Calculated properties

Within DFT (PBEsol), Sc3In5 in Cmmm is found to have a conventional cell volume of 349.7 Å³ and a number of atoms in the cell of 16. Within PET-MAD-S 1.6 (machine-learned potential), Ag3Au3Sn2 in R3m is found to have a volume of the unit cell (hexagonal axes) of 465.0 Å³ and a number of atoms in the cell of 24. Within DFT (PBE), alpha-TiO is found to have a unit cell volume of 216.8 Å³, a number of atoms in the cell of 20 and a volume per atom of 10.84 Å³. Y3ScS4 in Cmmm was studied in r2SCAN meta-GGA, where its conventional cell volume equals 324.5 Å³, its number of atoms in the cell equals 16 and its volume per atom equals 20.28 Å³. Within PET-OMat-S (machine-learned potential), MgMn6Sn6 in P6/mmm is found to have a conventional cell volume (Z = 1) of 229.5 Å³. NbV in Pm-3m was studied in PET-OMat-S (machine-learned potential), where its unit-cell volume equals 31.90 Å³ and its number of atoms in the cell equals 2. Within r2SCAN+U+rVV10, TlPbFeBr5 in C2/c is found to have a cell volume V of 1120 Å³ and a number of atoms in the cell of 32. Within r2SCAN+D3(BJ), Ba2SrCaTe4 in Cmmm is found to have a volume of the conventional unit cell of 627.1 Å³, a number of formula units Z of 2 and a volume per atom of 39.19 Å³. Within rVV10, MnGa2S4 in P-3m1 (remark: not the ground state) is found to have a unit cell volume of 148.8 Å³, a number of formula units Z of 1 and a volume per atom of 21.25 Å³. YSc2N in P63/mmc was studied in r2SCAN meta-GGA, where its unit cell volume equals 158.9 Å³ and its number of atoms in the cell equals 8. Within DFT (PBEsol), zinc blende InAs is found to have a unit-cell volume (Z = 4) of 226.0 Å³. Within GFN1-xTB (tight binding), InGa2P3 in I-4m2 is found to have a unit cell volume (Z = 2) of 281.2 Å³. Sr(ClO4)2 in Fddd was studied in r2SCAN meta-GGA, where its unit cell volume (Z = 8) equals 1116 Å³. Within r2SCAN meta-GGA, MgZrSb in P4/nmm is found to have a conventional cell volume of 139.7 Å³ and a number of formula units Z of 2. Ca3Co4Ge4 in I-43m was studied in r2SCAN meta-GGA, where its unit-cell volume (22 atoms) equals 384.8 Å³ and its volume per atom equals 17.49 Å³. Within DFT (PBEsol), Mg2NiAg in P4/mmm is found to have a unit-cell volume of 62.71 Å³, a number of formula units Z of 1 and a volume per atom of 15.68 Å³.